{"compound": "SnTeS4", "space_group": "No. 10", "method": "r2SCAN+rVV10", "hole mass (at 12° from a) [m_e]": 0.45, "hole mass (along b) [m_e]": 0.60, "hole mass (at 12° from the normal to the ab plane) [m_e]": 2.0}
{"compound": "π-gadolinium borate", "space_group": "No. 15", "method": "r2SCAN meta-GGA", "hole mass (at 6° from the normal to the ab plane) [m_e]": 3.9, "hole mass (along b) [m_e]": 14, "hole mass (at 6° from a) [m_e]": 18}
{"compound": "CaOBr2", "space_group": "No. 8", "method": "r2SCAN meta-GGA", "hole mass (along b) [m_e]": 0.92, "hole mass (at 2° from [101]) [m_e]": 1.4, "hole mass (at 10° from [10−1]) [m_e]": 7.1}
{"compound": "AgVS2", "space_group": "No. 12", "method": "r2SCAN meta-GGA", "hole mass (along a) [m_e]": 0.76, "hole mass (along b) [m_e]": 1.5, "hole mass (normal to the ab plane) [m_e]": 9.0}
{"compound": "AgAlTeS", "space_group": "I212121", "method": "r2SCAN+rVV10", "hole mass (along a) [m_e]": 0.45, "hole mass (along c) [m_e]": 0.48, "hole mass (along b) [m_e]": 2.0}
{"compound": "Cs2SnAs2", "space_group": "No. 72", "method": "r2SCAN+rVV10", "hole mass (along c) [m_e]": 0.78, "hole mass (along b) [m_e]": 1.1, "hole mass (along a) [m_e]": 1.7}
{"compound": "YAlSe3", "space_group": "Cm", "method": "r2SCAN+rVV10", "hole mass (along b) [m_e]": 0.50, "hole mass (at 14° from a) [m_e]": 3.0, "hole mass (at 14° from the normal to the ab plane) [m_e]": 6.9}
{"compound": "Cs4AsH", "space_group": "No. 15", "method": "r2SCAN+rVV10", "hole mass (at 12° from the normal to the bc plane) [m_e]": 2.3, "hole mass (along b) [m_e]": 3.4, "hole mass (at 12° from c) [m_e]": 7.5}
{"compound": "C14H13ClO4", "space_group": "No. 2", "method": "r2SCAN+rVV10", "hole mass (at 18° from b) [m_e]": 4.6, "hole mass (at 6° from [1−11]) [m_e]": 16, "hole mass (at 18° from the normal to the bc plane) [m_e]": 32}
{"compound": "CaY2ZrO6", "space_group": "No. 146", "method": "r2SCAN meta-GGA", "hole mass (in the ab plane) [m_e]": 6.3, "hole mass (along c) [m_e]": 8.1}
{"compound": "Cs2AgBaCl5", "space_group": "No. 36", "method": "r2SCAN+rVV10", "hole mass (along a) [m_e]": 1.6, "hole mass (along c) [m_e]": 2.2}
{"compound": "MnGeF4", "space_group": "Pmn21", "method": "r2SCAN+U", "hole mass (along b) [m_e]": 1.4, "hole mass (along a) [m_e]": 7.4, "hole mass (along c) [m_e]": 10}
{"compound": "Mn3Cr3W2O16", "space_group": "No. 1", "method": "r2SCAN+U", "hole mass (at 3° from [1−10]) [m_e]": 1.1, "hole mass (at 3° from [110]) [m_e]": 1.8}
{"compound": "CuGaSeS", "space_group": "No. 24", "method": "r2SCAN meta-GGA", "hole mass (along c) [m_e]": 0.64, "hole mass (along a) [m_e]": 0.85, "hole mass (along b) [m_e]": 0.96}
{"compound": "YMnF5", "space_group": "No. 15", "method": "r2SCAN+U", "hole mass (along b) [m_e]": 42, "hole mass (along c) [m_e]": 43}
{"compound": "LiMnSnS4", "space_group": "No. 74", "method": "r2SCAN meta-GGA", "hole mass (along c) [m_e]": 0.74, "hole mass (along a) [m_e]": 1.5, "hole mass (along b) [m_e]": 3.0}
{"compound": "SrZnSn(PO4)2", "space_group": "P-1", "method": "r2SCAN meta-GGA", "hole mass (along a) [m_e]": 1.3, "hole mass (at 7° from b) [m_e]": 44}
{"compound": "Tl2BeGeTe4", "space_group": "No. 121", "method": "r2SCAN+rVV10", "hole mass (in the ab plane) [m_e]": 0.38, "hole mass (along c) [m_e]": 3.8}
{"compound": "CsCo2PaO6", "space_group": "No. 63", "method": "r2SCAN+U", "hole mass (along c) [m_e]": 0.81, "hole mass (along b) [m_e]": 16, "hole mass (along a) [m_e]": 20}
{"compound": "C6H4Br2O", "space_group": "No. 14", "method": "r2SCAN+rVV10", "hole mass (along a) [m_e]": 3.5, "hole mass (along b) [m_e]": 4.2, "hole mass (normal to the ab plane) [m_e]": 12}
{"compound": "CoCrV4O12", "space_group": "No. 1", "method": "r2SCAN+U", "hole mass (at 11° from c) [m_e]": 1.6, "hole mass (at 18° from the normal to the bc plane) [m_e]": 6.5, "hole mass (normal to the ac plane) [m_e]": 31}
{"compound": "CaRuO3", "space_group": "Cmcm", "method": "r2SCAN meta-GGA", "hole mass (along a) [m_e]": 0.90, "hole mass (along c) [m_e]": 13, "hole mass (along b) [m_e]": 24}
{"compound": "La9In5S21", "space_group": "R3", "method": "r2SCAN meta-GGA", "hole mass (in the ab plane) [m_e]": 2.6, "hole mass (along c) [m_e]": 0.52}
{"compound": "CaFePuO6", "space_group": "No. 163", "method": "r2SCAN+U", "hole mass (in the ab plane) [m_e]": 7.2, "hole mass (along c) [m_e]": 15}
{"compound": "AcRuO4Br", "space_group": "No. 12", "method": "r2SCAN meta-GGA", "hole mass (along b) [m_e]": 3.4, "hole mass (along c) [m_e]": 9.0}
{"compound": "BaP4O11", "space_group": "P21/c", "method": "r2SCAN meta-GGA", "hole mass (along b) [m_e]": 6.8, "hole mass (normal to the bc plane) [m_e]": 22}
{"compound": "K4Na2Si6O15", "space_group": "No. 15", "method": "r2SCAN meta-GGA", "hole mass (along c) [m_e]": 19}
{"compound": "Ca(NH3)(H5BN)2", "space_group": "P21/c", "method": "r2SCAN+rVV10", "hole mass (at 18° from c) [m_e]": 1.6, "hole mass (at 18° from the normal to the bc plane) [m_e]": 2.1, "hole mass (along b) [m_e]": 20}
{"compound": "BaNiC2", "space_group": "No. 38", "method": "r2SCAN meta-GGA", "hole mass (along c) [m_e]": 0.79, "hole mass (along a) [m_e]": 3.4, "hole mass (along b) [m_e]": 4.7}
{"compound": "K5Eu2Si4O13F", "space_group": "No. 11", "method": "r2SCAN meta-GGA", "hole mass (along b) [m_e]": 19, "hole mass (along a) [m_e]": 32}
{"compound": "Rb3Sc2CrS6", "space_group": "No. 12", "method": "r2SCAN meta-GGA", "hole mass (along a) [m_e]": 0.99, "hole mass (along b) [m_e]": 1.1, "hole mass (normal to the ab plane) [m_e]": 7.6}
{"compound": "Tl2CeGeS4", "space_group": "No. 10", "method": "r2SCAN+rVV10", "hole mass (at 15° from [101]) [m_e]": 0.29, "hole mass (along b) [m_e]": 0.56, "hole mass (at 10° from [10−1]) [m_e]": 1.7}